Computed values

At the DFT (PBEsol) level, Fe5Ni2 [R-3m] shows a ρ_ph(300 K) along the most conductive axis of 4.58 micro-ohm cm, a mean spin polarization of the phonon-limited electrical conductivity of 96 %, a magnitude of the mean phonon-limited current spin polarization of 96 % and a maximum spin polarization of the phonon-limited current over all directions of 96 %. At the r2SCAN meta-GGA level, AuV₃O₉ [#15] shows a mean net atomic charge of Au from Bader analysis of 1.44 e, a mean net atomic charge of V from Bader analysis of 2.28 e and a mean net atomic charge of O from Bader analysis of -0.92 e. At the r2SCAN meta-GGA level, Sc4NiPd2Ag [R-3m] shows an interband part of Im ε(ω) at a photon energy of 3 eV of 6.8 and an interband part of Im ε(ω) at a photon energy of 5 eV of 8.6. At the r²SCAN+rVV10 level, LaAlTe₃ [#12] shows a magnitude of C_Q(Al) of 5.01 MHz and a position of the highest-frequency peak in the aluminum NQR spectrum of 1.34 MHz. According to r2SCAN meta-GGA, Pd₃(AsO₄)₂ [#2] (evaluated at temperature T = 600 K) has an a-axis phonon thermal conductivity κ_ph of 5.2 W/m·K, a lattice thermal conductivity along the b axis of 2.7 W/m·K and a c-axis lattice thermal conductivity of 3.8 W/m·K. At the r²SCAN shifted to the HSE06 gap level, YNbRh2Bi2 [Pmn21] shows a calculated E_onset − E_g of 0.47 eV, an optical absorption edge at 10 μm⁻¹ (direct transitions only) of 1.71 eV, a direct absorption coefficient at 589 nm of 38 per μm and a η_max of an ideal 0.5 μm thick solar cell (direct transitions only) of 20.5 %. According to SCAN+rVV10, Bi at the Te position (BiTe) (site 1 of 6) in HgZn₂Te₃ [#8] (substitution level 1/18) has a calculated largest E_g near the Fermi energy of 0.313 eV and a calculated highest occupied to lowest unoccupied eigenvalue gap of 0.000 eV. At the r2SCAN meta-GGA level, the (010) surface of Sr3Pt2O6 [C2/c] (ending in Sr2O2 over Sr, from the bulk band edges) shows a surface electron affinity χ of 1.1 eV. According to r²SCAN+rVV10, Cs3Pd2Br7 [I4/mmm] has a CBM effective mass of 1.30 mₑ. At the r2SCAN meta-GGA level, Hf₂VSi₂Ge [#65] (fixed Ti₂VSi₂Ge cell) shows a ⟨d_NN⟩ of 2.531 Å and a Hf-site bond length averaged over the 12 nearest neighbours of 2.795 Å. According to r2SCAN meta-GGA, a (010) slab of Cu₃Si [#59] (terminated by 2 Cu over CuSi) has an E_vac − E_F of 4.5 eV. At the r2SCAN meta-GGA level, Sc2PS [R-3m] shows a real relative permittivity (n² − k²) at 633 nm of 4.6 and an Im(ε) at 633 nm of 3.7. At the r²SCAN with HSE06 band edges level, a vacancy on the P sublattice (VP) in AlSiP₃ [#62] (8d site (0.11, 0.06, 0.61), growth conditions most favorable to the defect) shows an E_form at the VBM (q = +1) of 1.80 eV, an E_form at the VBM (q = 0) of 2.34 eV and an E_form at the VBM (q = -1) of 3.26 eV. At the r2SCAN meta-GGA level, CaRuO₄F [#12] shows a Weiss temperature of -23 K. At the DFT-LDA level, RbHBrI [#6] shows a mean clamped-ion dielectric constant of 2.669 and a static refractive index n(0) averaged over directions of 1.634. At the rVV10 level, an isolated sheet of Ga₄TeS₃ [#8] (1L) shows an E_f of -0.5 eV atom⁻¹.